Simulation summary

Pr₃Al₄Si₆ [P3̄m1]
functional: DFT-r2SCAN
absorptive part of the interband relative permittivity at 3 eV: 17
absorptive part of the interband relative permittivity at 5 eV: 11

safflorite (cobalt diarsenide) [Pnnm]
functional: r2SCAN+SOC
remark: The undoped crystal's own electrons and holes change the coefficient by 10 μV/K or more up to 10²¹ per cm³ at 300 K, up to 10²¹ at 600 K and up to 10²¹ at 900 K, and the second set's often at heavier doping and lower temperature too. Those values, of which some even have their sign reversed, hang on the overlap, and on giving electrons and holes the same relaxation time. r2SCAN can close a real gap. HSE06 gives these bands no gap
thermoelectric power of the undoped crystal at 300 K with density-of-states scattering: -18 μV K⁻¹
thermoelectric power of the undoped crystal at 600 K with density-of-states scattering: -34 μV K⁻¹
thermoelectric power of the undoped crystal at 900 K with density-of-states scattering: -49 μV K⁻¹